Simulation summary

crystal, symmetry, theory, birefringence at 193 nm on HSE06's bands, refractive index at 193 nm on HSE06's bands
rhombohedral YMoF6, R-3, HSE06, 0.004, 1.61
Rb2CrO4, Pnma, HSE06, 0.105, 2.06